MoWNbS₆ (space group P3m1), neutral Nb on the Mo site, 36-atom cell by rev-vdW-DF2 → DOS near E_F (about ±0.4 eV) 0.348 states/eV per atom
Au₄Ca₄AsP₃ (space group Fmm2) by r2SCAN+SOC → DOS near E_F (about ±0.4 eV) 0.215 states/eV per atom, mixing enthalpy with respect to P6̄m2 CaAuAs and P6̄m2 CaAuP -0.043 meV per atom
Ag₂TiHf (space group P2₁/m), 2 + 2 superlattice by r²SCAN (remark: doubtful: the average over energy may be far from the value at the Fermi level itself, and can even change the other way) → DOS near E_F (about ±0.4 eV) 0.455 states/eV per atom
beta-MoGe2 (space group I4/mmm) by r2SCAN+SOC → DOS near E_F (about ±0.4 eV) 0.202 states/eV per atom